Computed values

compound & space group & method & result \\
\hline
C16H8S4Se4 & No. 2 & r2SCAN+rVV10 & elastic stiffness C11 13.6 GPa; elastic stiffness C12 10.0 GPa; elastic stiffness C13 9.1 GPa; elastic stiffness C22 22.6 GPa; elastic stiffness C23 7.7 GPa; elastic stiffness C33 31.0 GPa \\
La5Zn3 & No. 123 & r2SCAN & elastic stiffness C11 66.5 GPa; elastic stiffness C12 24.1 GPa; elastic stiffness C13 26.6 GPa; elastic stiffness C33 49.7 GPa; elastic stiffness C44 31.9 GPa; elastic stiffness C66 25.8 GPa \\
CuZn4Al & Fmmm & r2SCAN & elastic stiffness C44 40.3 GPa; elastic stiffness C55 33.9 GPa; elastic stiffness C66 6.5 GPa \\
Bi2NiRuO8 & No. 65 & r2SCAN+U & elastic stiffness C11 326 GPa; elastic stiffness C12 6.5 GPa; elastic stiffness C13 82.3 GPa; elastic stiffness C22 327 GPa; elastic stiffness C23 151 GPa; elastic stiffness C33 338 GPa \\
Fe3Al2Ge3 & No. 2 & r2SCAN & elastic stiffness C45 -5.8 GPa; elastic stiffness C46 8.5 GPa; elastic stiffness C56 -6.9 GPa \\
Sr5TeSe4 & I4/m & r2SCAN+rVV10 & elastic stiffness C11 96.5 GPa; elastic stiffness C12 23.0 GPa; elastic stiffness C13 13.7 GPa; elastic stiffness C33 104 GPa; elastic stiffness C44 21.0 GPa; elastic stiffness C66 30.2 GPa \\
Ba6PtCuAu2 & No. 146 & r2SCAN & elastic stiffness C11 31.0 GPa; elastic stiffness C12 14.9 GPa; elastic stiffness C13 16.2 GPa; elastic stiffness C33 33.1 GPa; elastic stiffness C44 11.2 GPa; elastic stiffness C14 -0.9 GPa \\
Sr2Cu4Ge3Si & No. 115 & r2SCAN & elastic stiffness C11 139 GPa; elastic stiffness C12 42.5 GPa; elastic stiffness C13 60.4 GPa; elastic stiffness C33 133 GPa; elastic stiffness C44 46.3 GPa; elastic stiffness C66 36.4 GPa \\
Sc5BS4 & No. 87 & r2SCAN & elastic stiffness C16 13.4 GPa \\
alpha-molybdic oxide & - & r2SCAN+rVV10 & elastic stiffness C44 70.4 GPa; elastic stiffness C55 42.1 GPa; elastic stiffness C66 46.2 GPa \\
ScPtAlSi & No. 12 & r2SCAN & elastic stiffness C11 270 GPa; elastic stiffness C12 90.2 GPa; elastic stiffness C13 81.9 GPa; elastic stiffness C22 257 GPa; elastic stiffness C23 119 GPa; elastic stiffness C33 200 GPa \\
Fe2PtO & No. 5 & r2SCAN & elastic stiffness C46 4.5 GPa \\